With SevenNet-0 (machine-learned potential), we obtain for BiSbNb₂O₈ in #8 a cell volume V (Z = 2) of 354.4 Å³ and a volume per atom of 14.77 Å³.
With r2SCAN, we obtain for Cd₃Y₃RhCuZn in #190 a cell volume V (Z = 2) of 379.4 Å³.
With r2SCAN+U, we obtain for tristrontium tungstate in #15 a cell volume V (Z = 16) of 2310 Å³.
Calculations on CsRbSrSe2O8 in R3m with WC yield a cell volume V (hexagonal axes, 39 atoms) of 660.7 Å³.
With LAK, we obtain for CsCl-type CsBr in Pm-3m a cell volume V of 80.70 Å³ and a number of formula units Z of 1.
With PBEsol, we obtain for BC₂N in #17 a cell volume V (Z = 2) of 46.67 Å³.
Calculations on K₄Cu₄AlF₁₅ in #6 with HSE06 yield a cell volume V (Z = 1) of 330.5 Å³ and a volume per atom of 13.77 Å³.
Calculations on PbGeF₂I₂ in #166 with LDA yield a cell volume V (hexagonal axes, 18 atoms) of 424.5 Å³ and a volume per atom of 23.58 Å³.
With PBEsol, we obtain for Sr₂Au₂SSeF₂ in #99 a cell volume V of 149.2 Å³ and a number of atoms in the cell of 8.
With r2SCAN+rVV10, we obtain for Cu2ZnGeSe2S2 in C2 a cell volume V of 317.0 Å³ and a number of atoms in the cell of 16.
Calculations on Al₃Ga₅C₂O₈ in #1 with SevenNet-0+D3(BJ) (machine-learned potential) yield a cell volume V of 239.6 Å³, a number of atoms in the cell of 18 and a volume per atom of 13.31 Å³.
With r2SCAN, we obtain for Mg2Co3O8 in C2/m a cell volume V (26 atoms) of 250.4 Å³.